DFT results

At the r²SCAN level, Fr₄KF₅ in I4/m, #87 shows an energy above hull of 22 meV/atom, a density of 6.27 g/cm³ and a formation energy with spin-orbit coupling of -2.776 eV/atom.

At the HSE level, C6H6NNaO3S in P21/c shows a calculated band gap of 4.13 eV.